Computed values

* Ba2TeBr2 [P-3m1]: r2SCAN+rVV10 number of electrons in occupied 4p states per Br atom 5.8, barycentre of the filled part of the Br 4p band referenced to the valence band edge E_v -2.44 eV
* PuCu2Si2 [I4/mmm]: DFT-r2SCAN number of electrons in occupied 3p states per Si atom 3.0, mean energy of the filled silicon 3p states measured from the Fermi level -3.50 eV
* Sc2AuGa [P4/mmm]: DFT-r2SCAN number of electrons in occupied 4p states per Ga atom 2.7, mean energy of the filled gallium 4p states measured from the Fermi level -2.55 eV
* CuZnAl [Pnma]: DFT-r2SCAN number of electrons in occupied 3d states per Cu atom 9.7, mean energy of the filled copper 3d states measured from the Fermi level -3.89 eV, number of electrons in occupied 3d states per Zn atom 9.9, mean energy of the filled zinc 3d states measured from the Fermi level -7.67 eV, number of electrons in occupied 3p states per Al atom 2.8, mean energy of the filled aluminum 3p states measured from the Fermi level -3.39 eV
* AgMnSnS4 [Imma]: DFT-r2SCAN number of electrons in occupied 4d states per Ag atom 9.8, barycentre of the filled part of the Ag 4d band referenced to the valence band edge E_v -3.43 eV, number of electrons in occupied 3d states per Mn atom 5.2, barycentre of the filled part of the Mn 3d band referenced to the valence band edge E_v -3.33 eV, number of electrons in occupied 5s states per Sn atom 1.2, barycentre of the filled part of the Sn 5s band referenced to the valence band edge E_v -8.49 eV
* CoTa4Te4 [Pbam]: r2SCAN+rVV10 number of electrons in occupied 5p states per Te atom 4.3, mean energy of the filled tellurium 5p states measured from the Fermi level -3.16 eV
* ordered V3Ga0.5Al0.5 [Amm2]: DFT-r2SCAN number of electrons in occupied 3p states per Al atom 2.6, mean energy of the filled aluminum 3p states measured from the Fermi level -2.63 eV
* Ba2ZnGe [P2_1/m]: DFT-r2SCAN number of electrons in occupied 5p states per Ba atom 6.0, mean energy of the filled barium 5p states measured from the Fermi level -14.24 eV, number of electrons in occupied 3d states per Zn atom 10, mean energy of the filled zinc 3d states measured from the Fermi level -7.35 eV, number of electrons in occupied 4s states per Ge atom 1.8, mean energy of the filled germanium 4s states measured from the Fermi level -7.81 eV
* In2Ir2O7 [Fd-3m]: DFT-r2SCAN number of electrons in occupied 2p states per O atom 4.9, mean energy of the filled oxygen 2p states measured from the Fermi level -4.61 eV
* VNi15Sb4 [P4/mmm]: DFT-r2SCAN number of electrons in occupied 3d states per V atom 3.9, mean energy of the filled vanadium 3d states measured from the Fermi level -2.96 eV, number of electrons in occupied 3d states per Ni atom 8.9, mean energy of the filled nickel 3d states measured from the Fermi level -2.16 eV, number of electrons in occupied 5s states per Sb atom 1.6, mean energy of the filled antimony 5s states measured from the Fermi level -11.12 eV
* NbVSnC [P-3m1]: DFT-r2SCAN number of electrons in occupied 4d states per Nb atom 4.2, mean energy of the filled niobium 4d states measured from the Fermi level -3.36 eV, number of electrons in occupied 3d states per V atom 3.9, mean energy of the filled vanadium 3d states measured from the Fermi level -2.51 eV, number of electrons in occupied 5s states per Sn atom 1.4, mean energy of the filled tin 5s states measured from the Fermi level -7.92 eV
* YMgIn [P6_3/mmc]: DFT-r2SCAN number of electrons in occupied 4d states per Y atom 2.2, mean energy of the filled yttrium 4d states measured from the Fermi level -1.46 eV, number of electrons in occupied 5s states per In atom 1.3, mean energy of the filled indium 5s states measured from the Fermi level -5.68 eV, number of electrons in occupied 5p states per In atom 3.1, mean energy of the filled indium 5p states measured from the Fermi level -1.69 eV
* ordered K0.5Li0.5BBr4 [R-3]: r2SCAN+rVV10 number of electrons in occupied 3p states per K atom 6.0, barycentre of the filled part of the K 3p band referenced to the valence band edge E_v -12.23 eV, number of electrons in occupied 2p states per B atom 2.2, number of electrons in occupied 4p states per Br atom 5.3, barycentre of the filled part of the Br 4p band referenced to the valence band edge E_v -1.67 eV
* LuMn6Sn6 [P6/mmm]: DFT-r2SCAN number of electrons in occupied 5d states per Lu atom 2.4, mean energy of the filled lutetium 5d states measured from the Fermi level -2.78 eV, number of electrons in occupied 4f states per Lu atom 14, mean energy of the filled lutetium 4f states measured from the Fermi level -5.46 eV, number of electrons in occupied 3d states per Mn atom 5.7, mean energy of the filled manganese 3d states measured from the Fermi level -2.75 eV
* chalcopyrite ZnSnN2: DFT-r2SCAN number of electrons in occupied 3d states per Zn atom 10, barycentre of the filled part of the Zn 3d band referenced to the valence band edge E_v -5.35 eV, number of electrons in occupied 5s states per Sn atom 1.0, barycentre of the filled part of the Sn 5s band referenced to the valence band edge E_v -8.57 eV, number of electrons in occupied 5p states per Sn atom 1.2, barycentre of the filled part of the Sn 5p band referenced to the valence band edge E_v -3.82 eV
* La5ZnSn2 [I4/mcm]: DFT-r2SCAN number of electrons in occupied 5s states per Sn atom 1.3, mean energy of the filled tin 5s states measured from the Fermi level -7.22 eV, number of electrons in occupied 5p states per Sn atom 2.8, mean energy of the filled tin 5p states measured from the Fermi level -1.99 eV